According to MACE-MPA-0 (machine-learned potential), TaTiSi2 (No. 11) has a unit cell volume (8 atoms) of 119.9 Å³. According to r2SCAN meta-GGA, BeZn2SSe2 (Imm2) has a unit-cell volume of 237.1 Å³ and a number of formula units Z of 2. At the MACE-MPA-0+D3(BJ) (machine-learned potential) level, AlPO4 (No. 82) shows a unit-cell volume of 184.5 Å³ and a number of formula units Z of 2. At the r2SCAN+rVV10 level, SiTe3 (No. 146) shows a conventional cell volume (hexagonal axes, 24 atoms) of 817.2 Å³ and a volume per atom of 34.05 Å³. At the r2SCAN meta-GGA level, Mg3Ni2Ag (No. 123) shows a conventional cell volume (Z = 1) of 91.20 Å³. At the r2SCAN+U level, Ba2VWO6 (R-3m) shows a conventional cell volume (hexagonal axes, 60 atoms) of 831.6 Å³. According to r2SCAN meta-GGA, Fe5Ge (No. 164) has a volume of the unit cell (6 atoms) of 71.82 Å³ and a volume per atom of 11.97 Å³. At the r2SCAN meta-GGA level, BaHg2(BO3)2 (No. 2) shows a volume of the conventional unit cell of 162.5 Å³ and a number of formula units Z of 1. According to HSE06 hybrid DFT, LiAgB2S4 (No. 82) has a cell volume of 246.3 Å³, a number of formula units Z of 2 and a volume per atom of 15.39 Å³. At the DFT (PBEsol) level, CsZnP (P63/mmc) shows a volume of the unit cell (6 atoms) of 164.1 Å³. At the r2SCAN+D3(BJ) level, wurtzite GaP (P63mc) shows a unit-cell volume of 81.20 Å³ and a number of formula units Z of 2. At the r2SCAN+rVV10 level, Ca2NiCd3Ga4 (No. 115) shows a volume of the conventional unit cell (Z = 1) of 205.2 Å³ and a volume per atom of 20.52 Å³. According to HSE06 hybrid DFT, UGeSe (I4/mmm) has a volume of the conventional unit cell of 266.2 Å³ and a number of formula units Z of 4. According to MACE-MPA-0 (machine-learned potential), Ta3NbRu3Co (No. 38) has a unit cell volume (Z = 2) of 250.2 Å³. According to DFT (PBEsol), CaOsO4 (No. 88) has a unit-cell volume of 304.2 Å³, a number of formula units Z of 4 and a volume per atom of 12.67 Å³. According to rigid-ion Morse (force field), Si2GeO6 (C2) has a unit cell volume (Z = 2) of 247.3 Å³ and a volume per atom of 13.74 Å³.